Simulation summary

According to HSE06 + SOC, hole carriers in Sr2AgBi [Fm-3m] has a Seebeck coefficient at 300 K (doping 1e+18 per cm³) of -8 μV/K, a Seebeck coefficient at 300 K (doping 1e+19 per cm³) of 105 μV/K, a Seebeck coefficient at 300 K (doping 1e+20 per cm³) of 74 μV/K and a Seebeck coefficient at 300 K (doping 1e+21 per cm³) of 35 μV/K.
According to r2SCAN + SOC, CB electrons in half-Heusler ScNiSb (remark: The undoped crystal's own electrons and holes change the coefficient by 10 μV/K or more up to 10¹⁸ per cm³ at 300 K, up to 10¹⁹ at 600 K and up to 10²⁰ at 900 K, and the second set's often at heavier doping and lower temperature too. Those values, of which some even have their sign reversed, hang on the gap, and on giving electrons and holes the same relaxation time. HSE06 gives these bands a gap of 0.35 eV) has a Seebeck coefficient at 300 K (doping 1e+18 per cm³) of -594 μV/K, a Seebeck coefficient at 300 K (doping 1e+19 per cm³) of -416 μV/K, a Seebeck coefficient at 300 K (doping 1e+20 per cm³) of -222 μV/K and a Seebeck coefficient at 300 K (doping 1e+21 per cm³) of -67 μV/K.
According to HSE06 + SOC, CB electrons in Sr3YRhO6 [R-3c] has a Seebeck coefficient at 300 K (doping 1e+18 per cm³) of -750 μV/K, a Seebeck coefficient at 300 K (doping 1e+19 per cm³) of -552 μV/K, a Seebeck coefficient at 300 K (doping 1e+20 per cm³) of -354 μV/K and a Seebeck coefficient at 300 K (doping 1e+21 per cm³) of -163 μV/K.
At the HSE06 + SOC level, holes in YTiO3F [C2/m] shows a Seebeck coefficient at 300 K (doping 1e+18 per cm³) of 769 μV/K, a Seebeck coefficient at 300 K (doping 1e+19 per cm³) of 571 μV/K, a Seebeck coefficient at 300 K (doping 1e+20 per cm³) of 373 μV/K and a Seebeck coefficient at 300 K (doping 1e+21 per cm³) of 179 μV/K.